Computed values

[r2SCAN+rVV10] TlO in R3̄m, No. 166: unit cell volume (hexagonal axes, Z = 6) = 196.1 Å³, volume per atom = 16.34 Å³
[DFT (PBEsol)] Ca₄Pt in Pm3̄m, No. 221: unit cell volume (5 atoms) = 174.8 Å³
[r2SCAN meta-GGA] FeMoN2 in Cm: unit cell volume (Z = 4) = 156.2 Å³
[r2SCAN+U] SrBiCrTcO₆ in R3, No. 146: unit cell volume (hexagonal axes) = 365.7 Å³, number of formula units Z = 3
[r2SCAN meta-GGA] Ni₂Sn in P6₃/mmc, No. 194: unit cell volume (6 atoms) = 81.71 Å³
[PET-OMat-S (machine-learned potential)] alpha-strontium disilicide: unit cell volume = 282.3 Å³, number of atoms in the cell = 12
[PET-OMat-S+D3(BJ) (machine-learned potential)] CdZn5Se6 in P3m1: unit cell volume = 283.5 Å³, number of formula units Z = 1
[r2SCAN+U] BaMoO₂ in P4/mmm, No. 123: unit cell volume (4 atoms) = 66.76 Å³
[r2SCAN meta-GGA] Zr₂Be₁₇ in R3̄m, No. 166: unit cell volume (hexagonal axes, Z = 3) = 536.4 Å³, volume per atom = 9.410 Å³
[r2SCAN meta-GGA] Hf₂Zr₂Al₃ in P6/mmm, No. 191: unit cell volume = 135.4 Å³, number of formula units Z = 1
[PET-MAD-S 1.6+D3(BJ) (machine-learned potential)] BeMg₃S₂Se₂ in R3m, No. 160: unit cell volume (hexagonal axes) = 524.5 Å³, number of atoms in the cell = 24, volume per atom = 21.85 Å³
[optB86b-vdW+U] YIrSi₃ in I4mm, No. 107: unit cell volume (10 atoms) = 171.3 Å³